{"compound": "CdAuAlO₄", "space_group": "R3m", "method": "SevenNet-l3i5 (machine-learned potential)", "volume per atom [Å^3/atom]": 12.8}
{"compound": "Bi₂O₂Se", "space_group": "I4/mmm", "system": "neutral native O interstitial (Oᵢ), supercell size: 25 atoms", "method": "SCAN", "computed widest DOS gap near the Fermi level EF [eV]": 0.594, "computed occupied-unoccupied gap [eV]": 0.594}
{"compound": "CoNi₂Si₆", "space_group": "Immm", "system": "-1.5% equibiaxial strain in (001)", "method": "optB86b-vdW", "N(E) within ~0.2 eV of EF [states/eV per atom]": 0.142}
{"compound": "YInB₂N₄", "space_group": "Cm", "method": "DFT (PBE)", "electron effective mass m* [mₑ]": 0.44}